{"formula": "orthorhombic K2NaInAs2", "sg": "Ibam", "xc": "r2SCAN+rVV10", "first moment of the normalized potassium partial phonon density of states [1/cm]": 102, "first moment of the normalized sodium partial phonon density of states [1/cm]": 174, "first moment of the normalized indium partial phonon density of states [1/cm]": 117, "first moment of the normalized arsenic partial phonon density of states [1/cm]": 127}
{"formula": "orthorhombic Ni5Rh6Zn", "sg": "Immm", "xc": "r2SCAN+SOC", "magnetocrystalline anisotropy energy per unit volume [MJ/m³]": 2.86, "magnetocrystalline energy [meV per magnetic atom]": 0.25, "anisotropy field [T]": 9.7, "dimensionless magnetic hardness (κ)": 2.57, "upper bound on (BH)_max [kJ/m³]": 108, "spin magnetization μ₀M [T]": 0.74}
{"formula": "MgTi3Ni4", "sg": "R-3m", "xc": "r2SCAN", "ρ [g/cc]": 6.200, "⟨d_NN⟩ [angstrom]": 2.498, "unit cell dimension a [angstrom]": 4.230, "cell parameter along the c axis [angstrom]": 20.88, "avg. NN distance at the Ni site (14 neighbors) [angstrom]": 2.775}
{"formula": "tetragonal Y2Pt4Al3Ge", "sg": "P-4m2", "xc": "r2SCAN", "heat of formation [eV per atom]": -1.15}
{"formula": "MgZrN2", "sg": "I41/amd", "xc": "HSE06+SOC", "undoped conductivity σ along lattice vector a divided by scattering time τ at 900 K [×10¹⁸ per Ω m s]": 0.00052, "intrinsic σ/τ along c at 900 K [×10¹⁸ per Ω m s]": 0.00016}
{"formula": "ReO2F3", "sg": "P21/c", "xc": "r2SCAN+rVV10", "first moment of the normalized rhenium partial phonon density of states [1/cm]": 201, "first moment of the normalized oxygen partial phonon density of states [1/cm]": 507, "first moment of the normalized fluorine partial phonon density of states [1/cm]": 346}
{"formula": "orthorhombic Sc3OsC4", "sg": "Immm", "xc": "r2SCAN", "electric field gradient (EFG) V_zz at carbon nuclei [×10²¹ V/m²]": 2.23, "η_Q(C)": 0.58}
{"formula": "In2ZrS3", "sg": "P21/m", "xc": "r2SCAN+rVV10 shifted to the HSE06 gap", "computed absorption onset relative to the band gap [eV]": 0.25, "optical absorption edge at 10 μm⁻¹ (direct transitions only) [eV]": 1.72, "α at 589 nm (direct transitions only) [per μm]": 40, "ideal solar cell efficiency for a 0.5 μm thick absorber with direct absorption only [%]": 4.1}